* Cu3PtO6 (No. 65): r2SCAN cell volume 205.4 Å³, number of atoms in the cell 20, volume per atom 10.27 Å³
* Ni10SnGe (No. 12): HSE06 (remark: doubtful: it relaxed to a cell whose proportions differ from the given one's by over 8%) volume of the unit cell (24 atoms) 286.7 Å³, volume per atom 11.95 Å³
* Cs2KBaPb2Po(CO3)2F3 (P3m1): r2SCAN conventional cell volume 393.3 Å³, number of formula units Z 1
* Ga2Al3P3As2 (No. 160): MACE-MPA-0 (machine-learned potential) cell volume V (hexagonal axes) 655.4 Å³, number of formula units Z 3
* Li3Y3SnS8 (No. 166): r2SCAN volume of the conventional unit cell (hexagonal axes, 45 atoms) 965.7 Å³, volume per atom 21.46 Å³
* TaNb2W8 (C2/m): r2SCAN unit-cell volume 360.1 Å³, number of atoms in the cell 22
* CoPtNi2Al4 (No. 107): PBEsol unit-cell volume (16 atoms) 197.0 Å³
* ErScO2 (R-3m): PET-OMat-S (machine-learned potential) unit cell volume (hexagonal axes, Z = 3) 197.9 Å³, volume per atom 16.50 Å³